DFT results

| Compound | Symmetry | Functional | Unit cell volume (hexagonal axes) [Å³] | Number of atoms in the cell |
|---|---|---|---|---|
| ordered In0.5Ga0.5O | R-3m | r2SCAN | 151.9 | 12 |